Calculated properties

V3CrRu6Zn2 [P-3m1] by r2SCAN meta-GGA → unit cell volume 158.9 Å³, number of atoms in the cell 12
InGaAl2N3P [Pm, monoclinic] by OFR2 → conventional cell volume (8 atoms) 110.8 Å³
NiCuRu [P3m1, trigonal] by PET-OMat-S (machine-learned potential) → volume of the unit cell (Z = 1) 37.03 Å³
SnGeCSi2 [Cm, monoclinic] by r2SCAN meta-GGA → unit cell volume 367.5 Å³, number of formula units Z 4
HfOs2 [Fd-3m, cubic] by DFT (PBE) → unit-cell volume (24 atoms) 403.9 Å³
CuTeSeCl [P21/c] by r²SCAN+rVV10 → unit cell volume (16 atoms) 400.2 Å³
GeSnO3 [R-3c, rhombohedral] by r2SCAN meta-GGA → volume of the unit cell (hexagonal axes) 374.2 Å³, number of formula units Z 6, volume per atom 12.47 Å³
niningerite (MgS) by r2SCAN meta-GGA → unit cell volume (Z = 4) 140.2 Å³, volume per atom 17.53 Å³
Sr4Ac [R-3m] by r2SCAN meta-GGA → conventional cell volume (hexagonal axes) 817.5 Å³, number of formula units Z 3
LiO3 [P42/ncm] by r2SCAN meta-GGA → cell volume 215.4 Å³, number of formula units Z 4
NiVO3 [P-1] by r²SCAN+U → conventional cell volume 98.20 Å³, number of atoms in the cell 10
Rb2BiCuCl6 [I4/m, tetragonal] by HSEsol → unit cell volume 542.2 Å³, number of formula units Z 2, volume per atom 27.11 Å³
Rb2MgSiS4 [I-42m, tetragonal] by MACE-MPA-0 (machine-learned potential) → volume of the unit cell (16 atoms) 420.3 Å³
GeAsSe [C2/m] by vdW-DF3-opt1 → unit cell volume (12 atoms) 290.8 Å³
SrCaLi2P2 [P-3m1] by PET-MAD-S 1.6 (machine-learned potential) → unit-cell volume (6 atoms) 123.9 Å³
Ti6WO15 [P2_1/m, monoclinic] by r²SCAN+rVV10 → unit-cell volume 504.7 Å³, number of formula units Z 2
ScGaWO6 [P-31c] by HSE06 hybrid DFT → volume of the unit cell (Z = 2) 194.2 Å³
CoB [Pnma, orthorhombic] by optB86b-vdW → cell volume V 61.36 Å³, number of formula units Z 4
RbTiPO5 [Pna2_1, orthorhombic] by PET-MAD-S 1.6+D3(BJ) (machine-learned potential) → cell volume V (64 atoms) 883.7 Å³, volume per atom 13.81 Å³
CaAl2Si2-type BaMg2As2 [P-3m1] by r2SCAN meta-GGA → volume of the unit cell (Z = 1) 135.2 Å³
PdPt2B [Imma, orthorhombic] by r2SCAN meta-GGA → volume of the unit cell (16 atoms) 216.5 Å³, volume per atom 13.53 Å³
In2PSb [R3m, rhombohedral] by AM05 → unit cell volume (hexagonal axes, 12 atoms) 366.3 Å³
TaNbN2 [P-6m2] by DFT (PBE) → unit-cell volume 87.11 Å³, number of atoms in the cell 8
BaPd3P [P4/nmm, tetragonal] by r2SCAN meta-GGA → cell volume (Z = 2) 197.0 Å³, volume per atom 19.70 Å³
α-Nb2C [Pnma, orthorhombic] by AM05 → unit-cell volume 164.6 Å³, number of atoms in the cell 12, volume per atom 13.72 Å³
LaIrPd [Imma, orthorhombic] by DFT (PBEsol) → unit cell volume 225.3 Å³, number of formula units Z 4, volume per atom 18.78 Å³
CoNiSi2 [Pmm2, orthorhombic] by DFT (PBE) → cell volume (Z = 1) 45.82 Å³
Hf3Ni3Sb4 [I-43d] by r2SCAN meta-GGA → unit cell volume 740.0 Å³, number of formula units Z 4
CsAu3Ga2Sb2 [P-4m2, tetragonal] by r²SCAN+rVV10 → unit cell volume (Z = 1) 212.1 Å³
Rh2BeP2 [P42/nmc] by r2SCAN meta-GGA → volume of the conventional unit cell 149.2 Å³, number of atoms in the cell 10
LiHSe [P4/nmm, tetragonal] by r²SCAN+rVV10 → unit cell volume 109.0 Å³, number of atoms in the cell 6
MgPdF6 [Fm-3m, cubic] by HSE06 hybrid DFT → volume of the conventional unit cell (Z = 4) 465.4 Å³, volume per atom 14.54 Å³